* Heusler InCu2Tb: r2SCAN meta-GGA cell volume V (Z = 4) 286.6 Å³, volume per atom 17.91 Å³
* potassium manganese iodide (KMnI4) in R-3, rhombohedral: DFT (PBE) unit cell volume (hexagonal axes, Z = 9) 2312 Å³